DFT results

MgYAuCu [F-43m]; PBEsol; conventional cell volume (16 atoms) 303.0 Å³
CsRb3H2Br2 [I4/mmm]; LDA; conventional cell volume 554.7 Å³; number of atoms in the cell 16
GeTiO₄ [F4̄3m]; revPBE; conventional cell volume 569.4 Å³; number of atoms in the cell 24; volume per atom 23.73 Å³
SrZrN₂ [R3̄m]; PET-MAD-S 1.6 (machine-learned potential); conventional cell volume (hexagonal axes) 174.5 Å³; number of atoms in the cell 12; volume per atom 14.54 Å³
LiAg2TaSe4 [Ima2]; PBEsol; conventional cell volume 784.4 Å³; number of atoms in the cell 32
Li3YBr6 [C2/m]; r²SCAN+rVV10; conventional cell volume (20 atoms) 510.0 Å³; volume per atom 25.50 Å³
ZnVO₃ [Cmcm]; r2SCAN; conventional cell volume 279.8 Å³; number of formula units Z 4
LiLuO2 [Pnma]; HSE06; conventional cell volume 187.8 Å³; number of formula units Z 4; volume per atom 11.74 Å³
BaPd₂Si₂ [C2/c]; r2SCAN; conventional cell volume (20 atoms) 432.8 Å³
CoWN₂ [P6₃mc]; LDA (remark: not the ground state; doubtful); conventional cell volume (Z = 2) 77.13 Å³
Fe2F5 [P-1]; r²SCAN+U; conventional cell volume 184.9 Å³; number of atoms in the cell 14; volume per atom 13.21 Å³
NaLiV₂Se₃S [C2/m]; HSE06; conventional cell volume 542.2 Å³; number of formula units Z 4; volume per atom 16.94 Å³
FeB₃O₆ [P6₃/mmc]; r²SCAN+U; conventional cell volume (20 atoms) 253.0 Å³
InAl3N4 [Pm]; PBE; conventional cell volume (8 atoms) 94.98 Å³
In₄AuSbAs₄ [Imm2]; HSE06; conventional cell volume (20 atoms) 575.3 Å³
ZnGeO₃ ilmenite; rigid-ion Morse (force field); conventional cell volume (hexagonal axes) 291.8 Å³; number of atoms in the cell 30
MgMnGe [P4/nmm]; r2SCAN; conventional cell volume (Z = 6) 330.8 Å³; volume per atom 18.38 Å³
Ga₂PAs [P4/mmm]; GFN1-xTB (tight binding); conventional cell volume 75.95 Å³; number of atoms in the cell 4
CsLu₃As₂Se₂ [R3̄m]; r²SCAN+rVV10; conventional cell volume (hexagonal axes, Z = 3) 634.3 Å³
NaLiSn₂Br₆ [R3]; HSE06; conventional cell volume (hexagonal axes, 30 atoms) 999.5 Å³
La₃ThN₄ [P4/mmm]; PBE; conventional cell volume 146.4 Å³; number of formula units Z 1
Cs₂Ba₃(P₂O₇)₂ [P2₁2₁2₁]; r²SCAN0; conventional cell volume (92 atoms) 1616 Å³
Zn₃O₂Te [P1]; r²SCAN+rVV10; conventional cell volume 1238 Å³; number of atoms in the cell 72; volume per atom 17.20 Å³
CrMn₂ [Fd3̄m]; MACE-MPA-0 (machine-learned potential); conventional cell volume 283.0 Å³; number of formula units Z 8
SmRh₂Si₂ [Fmmm]; r2SCAN; conventional cell volume (Z = 4) 340.6 Å³
MnFeO₂(OH) [C2/c]; r²SCAN+U+rVV10; conventional cell volume 949.4 Å³; number of atoms in the cell 96
Ag₂FeNbO₆ [R3]; PBE; conventional cell volume (hexagonal axes, Z = 3) 379.8 Å³
AlCoIrNi [Pmmm]; SevenNet-0 (machine-learned potential) (remark: doubtful: it relaxed to a cell whose proportions differ from the given one's by over 8%); conventional cell volume (4 atoms) 49.89 Å³; volume per atom 12.47 Å³
InGaAlP3 [P3m1]; PBE; conventional cell volume (Z = 1) 135.8 Å³; volume per atom 22.64 Å³
CaMgTl₂ [Fm3̄m]; PBEsol; conventional cell volume (Z = 4) 405.4 Å³
LaRhPb₃ [I4mm]; PBEsol; conventional cell volume (10 atoms) 269.1 Å³
Zn2SeS [P-4m2]; HSE06; conventional cell volume 86.04 Å³; number of formula units Z 1